NbI3Br in C2/m | r²SCAN+D4 | net magnetic moment 0.00 μB/formula unit
CaPt3O6 in Cmmm | DFT (r2SCAN) | net magnetic moment 0.00 μB/formula unit
Sc2ZrO5 in P-1 | DFT-LDA | net magnetic moment 0.00 μB/formula unit
MnGaSbS in R3m | WC (remark: not the ground state) | net magnetic moment 4.95 μB/formula unit